Task: estimate the r2SCANh result for NaInTe2 (space group I4/mcm).
Answer: net spin moment 0.00 μB per atom

Q: What does LDA give for ZnMn3Te4 (space group R3m) (remark: not the ground state)?
A: The net spin moment is 1.84 μB per atom.

Experimentally, CoCr2O4 (Fd-3m) has a saturation moment per atom of 0.0257 μB (spinel, 4 K).
Task: estimate the optB86b-vdW result for spinel CoCr2O4 (space group Fd-3m).
Answer: net spin moment 0.00 μB per atom

Q: What does r2SCAN+rVV10 give for Fr2EuBr4 (space group I4/mmm)?
A: The net spin moment is 1.00 μB per atom.

Q: What does r2SCAN+rVV10 give for HfGeSi (space group Cmcm)?
A: The net spin moment is 0.00 μB per atom.

Task: estimate the r²SCAN result for Rb3Hg2 (space group Immm).
Answer: net spin moment 0.00 μB per atom

Q: What does r²SCAN give for Mn2CoZnN (space group P4/mmm)?
A: The net spin moment is 1.61 μB per atom.

Q: What does r²SCAN give for Ti4VCo5 (space group P4/mmm)?
A: The net spin moment is 0.57 μB per atom.

Q: What does GGA-PBEsol give for beta-USi2 (space group P6/mmm)?
A: The net spin moment is 0.00 μB per atom.

Q: What does r2SCAN+U give for Li3Mn2(HP2O7)(P2O7) (space group P1)?
A: The net spin moment is 0.00 μB per atom.

Task: estimate the r²SCAN result for Ni3PtCu3 (space group P6_3/m).
Answer: net spin moment 0.30 μB per atom

Task: estimate the r²SCAN result for CoAu3Sn6 (space group P2_1/c).
Answer: net spin moment 0.00 μB per atom